Calculated properties

Zn3(AsO4)2 (space group P21/c)
functional: r2SCAN
electron effective mass at 8° from [10$\bar{1}$]: 0.32 m_e
electron effective mass at 20° from [101]: 0.33 m_e
b-axis electron effective mass: 0.36 m_e

FeGa$_2$S$_4$ (space group No. 164)
functional: r2SCAN+rVV10
electron mass m* in the basal (ab) plane: 8.7 m_e
electron effective mass along [001]: 7.0 m_e

LiCa₂AuN₂ (space group P4₂/mnm, No. 136)
functional: r2SCAN
electron mass m* in the basal (ab) plane: 0.64 m_e
electron effective mass along [001]: 5.0 m_e

C$_{18}$H$_{16}$Ge (space group No. 15)
functional: r2SCAN+rVV10
conduction-band effective mass at 15° from the normal to the (001) plane: 7.8 m_e
electron effective mass along a direction 15° from [100]: 16 m_e
b-axis electron effective mass: 33 m_e